Calculated properties

| Compound | Symmetry | Theory | Result |
|---|---|---|---|
| rhombohedral NaClF2 | R-3m | r²SCAN | hole mass (in the ab plane) 3.0 m_e; hole mass (along c) 8.1 m_e |
| orthorhombic LaErS3 | Pnma | r²SCAN | hole mass (along a) 1.1 m_e; hole mass (along b) 1.5 m_e; hole mass (along c) 2.7 m_e |
| triclinic MnFe(BO3)2 | P-1 | r2SCAN+U | hole mass (at 28° from the normal to the ac plane) 0.68 m_e; hole mass (at 14° from [110]) 1.8 m_e; hole mass (at 9° from c) 2.7 m_e |
| RbTlAgCl6 | C2 | r2SCAN+rVV10 | hole mass (along b) 18 m_e; hole mass (at 19° from [101]) 27 m_e |
| Ca2AlTiSi2O9F | P-1 | r²SCAN | hole mass (at 6° from a) 5.5 m_e; hole mass (at 16° from b) 11 m_e; hole mass (at 9° from the normal to the ab plane) 19 m_e |
| orthorhombic BiAlGeO5 | Pbam | r²SCAN | hole mass (along b) 1.1 m_e; hole mass (along c) 1.2 m_e; hole mass (along a) 1.9 m_e |
| orthorhombic Ba2MgZrSe5 | Cmc2_1 | r2SCAN+rVV10 | hole mass (along b) 0.81 m_e; hole mass (along c) 1.5 m_e; hole mass (along a) 2.1 m_e |
| monoclinic Rb2Te5 | C2/m | r2SCAN+rVV10 | hole mass (along b) 0.20 m_e; hole mass (at 13° from the normal to the ab plane) 0.46 m_e; hole mass (at 13° from a) 0.89 m_e |